RhCu2Al4 in C2/m was studied in PET-OMat-S (machine-learned potential) (remark: without LO-TO splitting), where its highest optical phonon frequency at Γ equals 391 cm^-1.